Task: estimate the r2SCAN+U shifted to the HSE06 gap result for Fr2RbCrF6 (Fm-3m).
Answer: onset of direct absorption at 10 per μm 8.55 eV, direct absorption at 589 nm 0.00 per μm and efficiency of an ideal solar cell 0.5 μm thick by direct absorption 0.0 %

Q: What does r2SCAN meta-GGA give for Y5CS5 (C2/m)?
A: The unscreened plasma energy of free electrons is 2.97 eV, the least unscreened plasma energy over polarisations is 2.65 eV, the lowest plasmon is 1.26 eV, the width of clear window above plasmon is 0.55 eV, the sunlight absorbed by an opaque piece is 72 % and the daylight through a 10 nm film is 67 %.

Task: estimate the r2SCAN meta-GGA result for BaCuTe2 (P2_1/c).
Answer: volume 30.4 Å³ per atom

Task: estimate the r2SCAN meta-GGA result for NiSnO3 (R-3) (-1.5% uniaxial strain along [11-20]).
Answer: lowest optical phonon at the zone centre (negative if imaginary) 148.2 cm⁻¹

Q: What does r2SCAN with HSE06 band edges give for F on O's site in monoclinic RbTaO3 (C2/m) (site 4i at 0.33 0 0.91, in the growth that favours it most) (remark: further charges may be stable)?
A: The formation energy with Fermi level at valence band top (charge +1) is -3.51 eV and the formation energy with Fermi level at valence band top (charge 0) is 0.86 eV.

Q: What does optB88-vdW give for C2I4O2Pt2 (C2/c) (remark: doubtful)?
A: The hole mass (harmonic mean over directions) is 1.925 m_e.

Task: estimate the HSE06 on a learned potential's paths result for Cd interstitial migration in Hg2Cd3SeS4 (I-4m2) (ion charge: 2, path: the easiest).
Answer: migration barrier 0.16 eV

Task: estimate the r2SCAN shifted to the HSE06 gap result for Ba2TcO4 (I4/mmm).
Answer: refractive index at long wavelengths 2.26, electronic permittivity 5.12, refractive index at 589 nm 2.40, birefringence at long wavelengths 0.128, birefringence at 589 nm 0.229 and Abbe number 9.9

Task: estimate the r2SCAN+rVV10 result for a-Y21.8Hf17.9O44N16.3 (remark: a learned potential made the glass).
Answer: electronic dielectric constant 4.83 and static dielectric constant 21.4

Q: What does r2SCAN meta-GGA give for TiMnAs (P-62m)?
A: The resistivity times mean free path along worst axis is 24.2 ×10⁻¹⁶ Ω m² and the spin polarisation of current is -37 %.

Task: estimate the HSE06 hybrid DFT result for LaCe2UO8 (Pmmm).
Answer: sizes of the largest moments within atomic spheres (U) 0.88 μB

Task: estimate the DFT (PBEsol) result for Hf2ZrVN4 (R3m).
Answer: lattice constant a 3.143 Å and lattice constant c 30.24 Å

Q: What does r2SCAN meta-GGA give for ZrMn6Al6 (Imm2)?
A: The states at the Fermi level is 0.38 per eV per atom.

Task: estimate the r2SCAN meta-GGA result for the (100) surface of Ba2CePtO6 (Fm-3m) (ending in CePtO4 over O, from the bulk band edges).
Answer: surface ionization energy 4.62 eV

Task: estimate the HSE06 hybrid DFT result for a Sc-on-Ta substitution in B-Ta2O5 (remark: further charges may be stable).
Answer: transition level above valence band (0/-2) 1.15 eV and transition level below conduction band (0/-2) 3.56 eV

Q: What does r2SCAN+rVV10 give for Cs2Zn3SnAs4 (C222)?
A: The energy above hull is 8 meV/atom, the cohesive energy is 2.69 eV/atom, the density is 5.49 g/cm³ and the formation energy with spin-orbit coupling is -0.461 eV/atom.

Task: estimate the r2SCAN+rVV10 result for Li2Tl2PaSe4 (C2/m).
Answer: electron density of states mass 9.7 m_e, effective density of conduction states at 300 K 7.5e+20 per cm³, distance to the next conduction band of its spin 0.00 eV, hole density of states mass 21 m_e, effective density of valence states at 300 K 2.4e+21 per cm³ and distance to the next valence band of its spin 1.21 eV

Task: estimate the DFT-LDA result for ZrTiTe4 (P2/m).
Answer: density of states within about 0.4 eV of the Fermi level 0.494 states/eV per atom

Task: estimate the r2SCAN meta-GGA result for NiRh3 (I4/mmm).
Answer: resistivity times mean free path along worst axis 6.85 ×10⁻¹⁶ Ω m² and spin polarisation of current -35 %

Q: What does r2SCAN and r2SCAN+rVV10 give for BaAg2SiSe2S2 (C2)?
A: The largest Pockels coefficient is 3.03 pm/V, the largest n3r is 45.0 pm/V and the largest n3r over the permittivity along the field is 4.11 pm/V.

Q: What does r2SCAN meta-GGA give for CaTi2O5 (Cmcm)?
A: The electrons per atom (filled shells, Ti 3d) is 2.0, the band centre from the valence band top (filled shells, Ti 3d) is -2.52 eV, the electrons per atom (filled shells, O 2p) is 4.9 and the band centre from the valence band top (filled shells, O 2p) is -1.92 eV.

Q: What does Boltzmann equation in r2SCAN+rVV10 give for MgCd4Se5 (I-4)?
A: The share of the lattice thermal conductivity that is tunnelling between modes at 300 K by the Boltzmann equation in r2SCAN is 2.55 %, the ratio of the best direction's lattice thermal conductivity to the worst's at 300 K by the Boltzmann equation in r2SCAN is 1.19, the lattice thermal conductivity in its worst direction at 300 K by the Boltzmann equation in r2SCAN is 3.78 W/(m K), the mean width of the phonons, as a share of their frequency, at 300 K by the Boltzmann equation in r2SCAN is 2.10 % and the mean lattice thermal conductivity in r2SCAN with dispersion forces at 300 K is 4.3 W/(m K).

Q: What does r2SCAN meta-GGA give for Ba2Sn2Ge (C2/m)?
A: The elastic constant (C11) is 53.8 GPa, the elastic constant (C12) is 16.3 GPa, the elastic constant (C13) is 15.8 GPa, the elastic constant (C23) is 20.0 GPa and the elastic constant (C33) is 62.4 GPa.

Task: estimate the r2SCAN meta-GGA result for Te substituting for Si at the sevenfold-coordinated CoSi2(001)/Si(001) interface (1.69×10¹⁴ per cm²) (remark: a lone dopant may differ; an idealized interface; this method failed its lab check).
Answer: electron barrier 0.40 eV and hole barrier 0.37 eV

Q: What does r2SCAN meta-GGA give for ZrTa2Nb6 (C2/m)?
A: The elastic constant (C11) is 206 GPa, the elastic constant (C12) is 151 GPa, the elastic constant (C13) is 146 GPa, the elastic constant (C22) is 207 GPa, the elastic constant (C23) is 140 GPa and the elastic constant (C33) is 207 GPa.

Q: What does PBEsol+DMFT give for Zr2PdAuGa2 (P-3m1) (P-3m1 order with 25% unlike pairs)?
A: The largest lasting moment of a d shell in the paramagnet is 0.036 μB, the largest instantaneous moment of a d shell is 0.825 μB and the mass enhancement of the quasiparticles is 1.004.

Task: estimate the SevenNet-l3i5 (machine-learned potential) result for Sr2Cu2TiSe5 (C2/m).
Answer: formation energy -1.17 eV per atom

Task: estimate the r2SCAN meta-GGA result for K5Eu2Si4O13F (P2_1/m).
Answer: magnetic moment 0.48 μB per atom

Task: estimate the r2SCAN meta-GGA result for Ti5Nb2 (C2/c).
Answer: electrons per atom (filled shells, Ti 3d) 2.9, band centre from the Fermi level (filled shells, Ti 3d) -1.35 eV, electrons per atom (filled shells, Nb 4d) 4.4 and band centre from the Fermi level (filled shells, Nb 4d) -1.77 eV

Task: estimate the DFT-LDA result for SrCd2O3 (Immm) (remark: doubtful: the gap is so narrow that the bands may be crossed or inverted).
Answer: theoretical smallest direct gap 0.658 eV

Q: What does r2SCAN meta-GGA give for the 119Sn Mössbauer spectrum of BaZn3Sn4O12 (Im-3)?
A: The isomer shift against CaSnO3 or SnO2 (Sn) is 0.11 mm/s, the quadrupole splitting (Sn) is -0.04 mm/s, the field gradient Vzz (Sn) is 0.44 ×10²¹ V/m² and the field gradient's asymmetry (Sn) is 0.00.

Q: What does r2SCAN meta-GGA give for Ca6Pd2AuN (P2_1/c)?
A: The plasma frequency is 2.17 eV, the rms Fermi velocity is 3.20 ×10⁵ m/s, the resistivity times mean free path is 36.2 ×10⁻¹⁶ Ω m², the lowest plasma frequency is 2.04 eV, the highest plasma frequency is 2.28 eV and the resistivity times mean free path along best axis is 33.1 ×10⁻¹⁶ Ω m².